Computed values

r2SCAN run on Zr4Co4Ge7 in I4/mmm, (101) surface, ending in half a plane of Zr2Ge2 over 2 Co finished: E_vac − EF = 4.02 eV
r2SCAN run on PbSiO3 in P2/c finished: ΔE(VB1–VB2) = 0.00 eV
r2SCAN run on Ba2MgPt4Zn3 in P-4m2, no. 115 finished: interband contribution to ε2 at 3 eV = 12, interband contribution to ε2 at 5 eV = 4.5
HSE06 run on Co3NiSi8 in Pm-3m, no. 221, +1.5% biaxial strain in the (110) plane finished: density of electronic states g(E) within roughly 0.4 eV on either side of the Fermi level = 0.249 states/eV per atom, total energy per atom referenced to zero strain = 4.164 meV per atom, direction-averaged in-plane stress σip (positive for tension) = 3.779 GPa
r2SCAN run on TbRu2Si2 in I4/mmm finished: phonon cutoff energy = 50 meV
r2SCAN run on AlGeSr in P-6m2, no. 187, neutral vacancy on the Sr sublattice, Sr-rich finished: E_f (unrelaxed) = 2.68 eV
r2SCAN run on Cd5O6Zn (010) surface in C2/m, no. 12, 9.8 Å film finished: mean NN distance = 2.208 Å, film thickness t from the outermost nuclear positions = 8.054 Å, shortest interatomic distance = 2.054 Å
r2SCAN run on S4Sc7Se4Sr (001) surface in Pmmm, no. 47 finished: E_surf = 0.56 J/m^2
r2SCAN with HSE06 band edges run on Ge2N6Sr5 in C2/c, no. 15, Sr self-interstitial, in equilibrium with the phases into which the crystal would decompose (remark: further charges may be stable) finished: energy of defect formation with the Fermi level at the gap centre = 1.64 eV
r2SCAN+rVV10 run on film of cubic C(100) on orthorhombic SrZrO3(010) finished: work of separation = 2.45 J/m^2, shortest nearest-neighbor distance across the interface = 1.44 Å
r2SCAN+rVV10 run on I7TeZr3 in P3m1, no. 156 finished: absolute local spin moment on Zr including SOC = 0.60 μ_B, net spin magnetic moment including spin–orbit interaction = 3.00 μB per formula unit
PBEsol run on As2CaIn2 in P6_3/mmc, no. 194 finished: shear modulus (VRH average) = 31.34 GPa, Young's modulus E in the Hill approximation = 78.20 GPa, elastic modulus C11 = 97.52 GPa, elastic modulus C12 = 28.27 GPa, elastic modulus C13 = 30.17 GPa, elastic modulus C33 = 92.51 GPa
r2SCAN+rVV10 run on Pnma BaCu2S2(001) on R-3 CaMgC2O6(10-14) finished: work of separation = 0.690 J/m^2, shortest nearest-neighbor distance across the interface = 2.03 Å, potential step due to the interface dipole = 0.773 eV
r2SCAN+U run on Mn2O12RuSr6 in C2/m, no. 12 finished: 4d-projected local density of states at the Fermi level per eV per strontium atom = 0.002, 3d-projected local density of states at the Fermi level per eV per manganese atom = 0.22, 4d-projected local density of states at the Fermi level per eV per ruthenium atom = 0.054, 2p-projected local density of states at the Fermi level per eV per oxygen atom = 0.021
r2SCAN+U run on Cu3O4Ti in C2/m, no. 12 finished: largest atomic magnetic moment = 0.68 μ_B, saturation magnetic polarisation Js = 0.00 T, energy by which FM order is favored over the best competing order = -2 meV per magnetic atom
r2SCAN+rVV10 run on Br2CdGa2I2 in C2/m, no. 12 finished: computed band-gap energy = 2.12 eV
LDA run on BiIn2Se in R-3m, no. 166, on the lattice of In2BiTe finished: softest optical mode frequency at q = 0 (negative if unstable) = 55.78 cm⁻¹
r2SCAN with spin–orbit coupling run on B2Be2CaFKO6 in P-31c, no. 163, hole carriers finished: Seebeck coefficient α for a doping density of 1e+18/cm³ at 900 K = 838 μV K⁻¹, Seebeck coefficient α for a doping density of 1e+19/cm³ at 900 K = 640 μV K⁻¹, Seebeck coefficient α for a doping density of 1e+20/cm³ at 900 K = 441 μV K⁻¹, Seebeck coefficient α for a doping density of 1e+21/cm³ at 900 K = 242 μV K⁻¹
r2SCAN run on AlMnPtRu in F-43m, no. 216 finished: D(EF) with spin-orbit interaction = 0.33 per eV per atom, atomisation energy per atom including spin-orbit effects = 5.23 eV/atom
PET-MAD-S 1.6 (machine-learned potential) run on Br6NaRbTe in P312, no. 149 finished: E_form = -1.22 eV/atom
MN12-L run on Au5W in P-62m, no. 189 finished: reflectivity at 589 nm = 50.02 %, refractive index at a wavelength of 589 nm = 3.625, Im(ñ) at 589 nm = 2.760, refractive index at a wavelength of 193 nm = 1.380, Im(ñ) at 193 nm = 2.044
r2SCAN run on Ca2Cu2Y in P4/mbm, no. 127 finished: n(Y 4d) per atom summed over filled states = 2.4, occupied Y 4d band centre relative to EF = -1.22 eV, n(Cu 3d) per atom summed over filled states = 9.8, occupied Cu 3d band centre relative to EF = -3.01 eV
r2SCAN run on CuGe3Rh2Sr2 in Amm2, no. 38 finished: ε′(633 nm) = -0.54, optical dielectric constant (imaginary part, 633 nm) = 15
r2SCAN run on Ag9Cu in P4/mmm, no. 123 finished: bulk modulus = 107 GPa